When monoclinic CaMg₃Se₄ (Cm) is calculated with MACE-MPA-0 (machine-learned potential), the volume is 29 Å³/atom. When monoclinic Ag₂In₂Te₃S (C2) is calculated with r²SCAN with spin–orbit coupling (remark: The undoped crystal's own electrons and holes change the coefficient by 10 μV/K or more up to 10¹⁸ per cm³ at 600 K and up to 10¹⁹ at 900 K, and the second set's often at heavier doping and lower temperature too. Those values, of which some even have their sign reversed, hang on the gap, and on giving electrons and holes the same relaxation time. r2SCAN usually makes a gap too narrow. HSE06 gives these bands a gap of 0.94 eV), the undoped conductivity over relaxation time (third, 300 K) is 3e-05 ×10¹⁸ per Ω m s, the undoped conductivity over relaxation time (third, 600 K) is 0.015 ×10¹⁸ per Ω m s and the undoped conductivity over relaxation time (third, 900 K) is 0.16 ×10¹⁸ per Ω m s. We ran r²SCAN on the (001) surface of tetragonal CaCuSi₄O₁₀ (P4/ncc) (half a plane of Ca termination above CuO₄) and found that its surface energy is 0.8 J/m2. When F replacing O adjacent to F replacing O in rutile (TiO₂) is calculated with HSE06 (remark: sensitive to the host's soft mode), the metastable transition level above valence band (+2/+1) is 3.15 eV, the metastable transition level below conduction band (+2/+1) is 0.24 eV, the metastable transition level above valence band (+1/0) is 3.11 eV and the metastable transition level below conduction band (+1/0) is 0.28 eV. When monoclinic Y₆Au₂Se₃S (C2/m) is calculated with r²SCAN, the reflectance (450 nm) is 29 %, the reflectance (550 nm) is 39 %, the reflectance (633 nm) is 44 % and the reflectance (650 nm) is 46 %. When the (100) surface of orthorhombic YNi₄Si (Cmmm) (no spin) is calculated with r²SCAN, the surface energy is 2.1 J/m2. We ran HSE06 on trigonal SrCaMgF₆ (P3̄1c) and found that its electronic permittivity is 1.94, its refractive index is 1.39, its birefringence is 0.018, its reflectance below the gap is 0.027 and its electronic polarisability is 7.78 Å³ per formula unit. We ran r²SCAN+U and HSE06 on monoclinic La₂NiGeO₆ (P2₁/c) and found that its static dielectric constant is 22. When a missing Sn atom in orthorhombic PtSnSe (Pca2₁) (in the growth that favours it most) is calculated with r²SCAN with HSE06 band edges, the formation energy with Fermi level at valence band top (charge +2) is 1.05 eV, the formation energy with Fermi level at valence band top (charge +1) is 1.54 eV and the formation energy with Fermi level at valence band top (charge 0) is 2.18 eV. We ran r²SCAN on Cs3PbZn2F9 (P-3m1) and found that its field gradient Vzz (Pb) is -3.42 ×10²¹ V/m², its field gradient's asymmetry (Pb) is 0.00, its field gradient Vzz (Zn) is 0.37 ×10²¹ V/m², its field gradient's asymmetry (Zn) is 0.00, its quadrupole coupling size (Zn) is 1.10 MHz and its highest NQR line (Zn) is 0.331 MHz. When half-Heusler HfIrSb is calculated with r²SCAN+rVV10, the formation energy is -1.0 eV/atom. We ran r²SCAN on orthorhombic Y₅GeSe₄ (Immm) and found that its bulk modulus is 79 GPa. When Cu(111) on WO3(−101) (monoclinic tungsten trioxide structure) is calculated with r²SCAN+rVV10 (remark: this method failed a lab check: a work of adhesion's change between two substrates), the work of separation is 0.72 J/m², the work of adhesion (at most twice the metal's surface energy) is 0.72 J/m² and the contact angle is 128 degrees. We ran PBEsol on tetragonal TaNbW₂Ru₄Co₈ (I4mm) and found that its volume is 12 Å³/atom. We ran r²SCAN on orthorhombic Sc₂Ga₃Sn₃ (Pmmm) and found that its shear modulus is 18.3 GPa, its Young's modulus is 50.5 GPa, its Poisson ratio is 0.38, its density is 6.54 g/cm³, its hydrostatic bulk modulus is 71.5 GPa and its universal anisotropy index is 0.89. We ran r²SCAN on ordered Hf₀.₅Zr₀.₅O₂ (P1̄) and found that its static dielectric constant is 19. Experimentally, Hf0.5Zr0.5O2 (alloy, mixed orthorhombic/tetragonal) has a static permittivity of 36 (298 K, 10 nm ALD film, oxygen-rich (10 s ozone dose), 1 kHz, zero bias, small-signal capacitance).